DFT-r2SCAN gives orthorhombic W2TaC2 (Cmcm) a volume of the unit cell (Z = 4) of 234.4 Å³ and a volume per atom of 11.72 Å³.

DFT-PBEsol gives trigonal Zn2BaN2 (P-3m1) a volume of the unit cell of 71.55 Å³ and a number of formula units Z of 1.

PET-MAD-S 1.6+D3(BJ) (machine-learned potential) predicts that monoclinic ZrS3 (P2_1/m) has a volume of the unit cell of 166.7 Å³, a number of atoms in the cell of 8 and a volume per atom of 20.83 Å³.

rev-vdW-DF2 predicts that cubic In (Im-3m) has a volume of the unit cell of 54.20 Å³, a number of atoms in the cell of 2 and a volume per atom of 27.10 Å³.